Simulation summary

L12 Fe3Al (Pm-3m)
functional: DFT-r2SCAN
magnetic moment: 7.2 μB per formula unit

Mo3OS5 (Cm)
functional: DFT-r2SCAN
magnetic moment: 0.00 μB per formula unit